{"compound": "orthorhombic SrLa2Pd", "space_group": "Cmcm", "method": "r2SCAN", "net magnetic moment [μB per formula unit]": 0.78}
{"compound": "triclinic Cu3Mo2Cl9", "space_group": "P1", "method": "r2SCAN+rVV10", "net magnetic moment [μB per formula unit]": 0.00}